Crystal & Symmetry & Functional & Result \\
\hline
HfSi2O6 & C2 & SevenNet-l3i5 (machine-learned potential) & conventional cell volume 292.4 Å³; number of atoms in the cell 18 \\
RhSn2 & I4/mcm & PET-OMat-S (machine-learned potential) & conventional cell volume 242.8 Å³; number of atoms in the cell 12 \\
MgAg$_{2}$SiS$_{4}$ & Fmm2, No. 42 & PET-MAD-S 1.6 (machine-learned potential) & conventional cell volume (Z = 4) 694.2 Å³ \\
intermetallic ScNb$_{2}$Al$_{4}$ & I4/mmm, No. 139 & r2SCAN & conventional cell volume (Z = 2) 249.3 Å³ \\
δ-WN & - & PBEsol & conventional cell volume (Z = 1) 20.21 Å³ \\
CaCrO4 & I41/amd & HSE06 & conventional cell volume (Z = 4) 329.8 Å³ \\
ZnHfN2 & P3m1 & PBEsol & conventional cell volume 47.52 Å³; number of formula units Z 1 \\
BaGdCuSe3 & Cmcm & PBE & conventional cell volume 638.9 Å³; number of formula units Z 4 \\